First-principles data

1. triclinic Mg5ZnSn6Sb12 (P1): a photodiode's simulation (drift-diffusion, with HSE06's gap and carriers and r2SCAN's spectrum) bandwidth (BW) as a photodiode 50.15 GHz, bandwidth × quantum efficiency 50.12 GHz, saturation photocurrent density 3899.8 A/cm², quantum efficiency η at λ = 850 nm 100 %